## MgLiPSe4 (space group I-4)
r²SCAN+rVV10 results
average electron effective mass: 0.83 m0

## cesium potassium magnesium hydride (Cs2KMg2H7) (space group I4/mmm)
r²SCAN results
average electron effective mass: 1.00 m0

## cesium potassium osmium oxide (CsKOsO4) (space group I-4)
r²SCAN results
average electron effective mass: 3.61 m0

## C10H12N2O8Te2 (space group P-1)
r²SCAN+D3(BJ) results
remark: doubtful
average electron effective mass: 2.42 m0

## Ba2LiB5O10 (space group P21/m)
r²SCAN results
average electron effective mass: 0.84 m0

## indium phosphate (InPO4) (space group I41/amd)
HLE16 results
average electron effective mass: 0.42 m0

## KP15 (space group P-1)
r²SCAN+rVV10 results
average electron effective mass: 1.00 m0

## C7H10N2O6 (space group C2/c)
r²SCAN+rVV10 results
average electron effective mass: 6.10 m0

## C10H7N3 (space group P-1), (010)-plane biaxial strain: +1.2%
r²SCAN+D3(BJ) results
remark: doubtful
average electron effective mass: 7.98 m0

## GaSbSe (space group Cm)
r²SCAN+rVV10 results
remark: doubtful
average electron effective mass: 0.56 m0

## gadolinium gold selenide (GdAuSe2) (space group P-421m)
r²SCAN results
average electron effective mass: 0.25 m0

## TiSiC2 (space group P3m1)
r²SCAN results
remark: doubtful
average electron effective mass: 0.30 m0

## AgBiSeTe (space group R-3m)
BLYP results
average electron effective mass: 0.14 m0

## nitrochlorobenzene (C6H4O2NCl) (space group P-1)
r²SCAN+rVV10 results
average electron effective mass: 2.90 m0

## LiGaCr4Se8 (space group F-43m)
r²SCAN results
average electron effective mass: 0.21 m0

## Pa2H4Te3 (space group C2/m)
r²SCAN results
average electron effective mass: 7.60 m0

## hafnium platinum indium antimonide (Hf2Pt2InSb) (space group I-42d)
r²SCAN+D3(BJ) results
remark: doubtful
average electron effective mass: 0.75 m0

## MgTi2P3O12 (space group R-3c)
r²SCAN+U results
average electron effective mass: 15.00 m0

## Cu2BiLaO2Se2 (space group P4mm)
r²SCAN results
average electron effective mass: 0.21 m0

## Cs2Hg3Br8 (space group C2/m)
r²SCAN+rVV10 results
average electron effective mass: 0.63 m0

## RhRb2Cl4F2 (space group C2/m)
r²SCAN+rVV10 results
average electron effective mass: 7.30 m0

## CaTi11O20 (space group P-1)
r²SCAN+U results
average electron effective mass: 11.00 m0

## CsCrP2O2Se4S (space group C2)
r²SCAN+rVV10 results
average electron effective mass: 0.82 m0

## LaNa2SbS4 (space group Imma)
r²SCAN results
average electron effective mass: 0.41 m0